NaSm2IrO6 [P21/c] by r²SCAN => paramagnetic Curie temperature θp with 4f moments omitted 4.0 K